1. intermetallic AcAl4 [I4/mmm, no. 139]: r2SCAN meta-GGA cell volume (Z = 2) 224.2 Å³
2. sodium zinc antimonide NaZnSb [P4/nmm, no. 129]: CHGNet 0.3.0 (machine-learned potential) volume of the unit cell 153.2 Å³, number of formula units Z 2
3. sodium copper tin telluride Na2Cu2SnTe4 [C2/m, no. 12]: MACE-MPA-0 (machine-learned potential) unit cell volume (Z = 2) 498.4 Å³
4. Zr4CN2 [I4/mmm, no. 139]: SevenNet-0 (machine-learned potential) conventional cell volume 202.9 Å³, number of formula units Z 2
5. intermetallic NiCuAl [P3m1, no. 156]: PET-OMAD-S (machine-learned potential) unit-cell volume 36.16 Å³, number of atoms in the cell 3, volume per atom 12.05 Å³
6. B4As3P [P-43m, no. 215]: r²SCAN+D4 unit cell volume (Z = 1) 104.2 Å³
7. inverse spinel Cd2SnO4 [Imma, no. 74]: DFT (PBE) unit cell volume 405.3 Å³, number of formula units Z 4
8. indium aluminum phosphide In3AlP4 [P-43m, no. 215]: HSE06 hybrid DFT volume of the conventional unit cell 194.1 Å³, number of formula units Z 1, volume per atom 24.26 Å³
9. Si3CO8 [C2, no. 5]: SevenNet-0 (machine-learned potential) unit cell volume (24 atoms) 297.4 Å³
10. Sn2CGe [P3m1, no. 156]: HSE06 hybrid DFT unit cell volume 261.6 Å³, number of atoms in the cell 12, volume per atom 21.80 Å³
11. Ba13La2Ti16O48 [R3m]: r2SCAN meta-GGA unit cell volume (hexagonal axes) 3060 Å³, number of formula units Z 3, volume per atom 12.91 Å³
12. bismuth scandium telluride BiScTe3 [C2/m, no. 12]: r²SCAN+rVV10 unit cell volume (60 atoms) 1963 Å³, volume per atom 32.71 Å³
13. NaBrO3 [P213]: rev-vdW-DF2 unit cell volume 300.0 Å³, number of atoms in the cell 20
14. seligmannite PbCuAsS3: OFR2 conventional cell volume (Z = 4) 535.0 Å³
15. copper tantalum nitride CuTaN2 [I4_1/amd, no. 141]: DFT (PBEsol) volume of the conventional unit cell 173.9 Å³, number of formula units Z 4, volume per atom 10.87 Å³
16. scandium zirconium tin carbide ScZrSnC [P6_3mc, no. 186]: TPSS unit cell volume (Z = 2) 144.5 Å³
17. Hf2SnGeO8 [I-4m2, no. 119]: r2SCAN meta-GGA volume of the conventional unit cell (24 atoms) 295.6 Å³
18. RuO2 [P42/mnm]: DFT (PBEsol) unit-cell volume (6 atoms) 61.71 Å³
19. TlEuCl3 [Cmcm]: r²SCAN+rVV10 cell volume 592.4 Å³, number of formula units Z 4
20. Rb4K6Tl5Cl15 [P4/mmm]: r²SCAN+rVV10 unit-cell volume 820.2 Å³, number of formula units Z 1
21. Ba2AuInO6 [Fm-3m]: r²SCAN+rVV10 conventional cell volume (Z = 4) 559.2 Å³
22. CsLi4AlAs2S [Ibam]: r²SCAN+rVV10 cell volume V 1466 Å³, number of atoms in the cell 72, volume per atom 20.36 Å³
23. rubidium lanthanum sulfide RbLaS2 [R-3m, no. 166]: PBEsol+D3 cell volume V (hexagonal axes) 355.6 Å³, number of formula units Z 3
24. yttrium silver scandium fluoride YAg2ScF12 [P-1, no. 2]: r²SCAN+rVV10 volume of the conventional unit cell (16 atoms) 222.1 Å³
25. copper gallium iron sulfide Cu4GaFe3S8 [C2, no. 5]: MACE-MPA-0 (machine-learned potential) (remark: not the ground state) cell volume V 587.2 Å³, number of formula units Z 2
26. zinc-blende GaP: DFT (PBEsol) unit cell volume 160.6 Å³, number of formula units Z 4
27. zirconium platinum palladium silicide Zr2PtPdSi2 [P-6m2, no. 187]: r2SCAN meta-GGA (remark: doubtful: it relaxed to a cell whose proportions differ from the given one's by over 8%) unit-cell volume 104.5 Å³, number of formula units Z 1
28. BaZnAsF [P4/nmm]: r²SCAN+rVV10 unit-cell volume 168.3 Å³, number of atoms in the cell 8
29. Ba4ClF7 [Pm, no. 6]: BLYP+D3 conventional cell volume (Z = 1) 255.0 Å³, volume per atom 21.25 Å³
30. Na4MgGe2Se6 [C2, no. 5]: SevenNet-l3i5 (machine-learned potential) cell volume 653.9 Å³, number of atoms in the cell 26
31. Sr3CoRh2Ir3Ge6 [F222]: r2SCAN meta-GGA cell volume V (60 atoms) 1131 Å³, volume per atom 18.84 Å³
32. WTeS [C2/m, no. 12]: PBE+D3(BJ) unit cell volume 505.3 Å³, number of atoms in the cell 24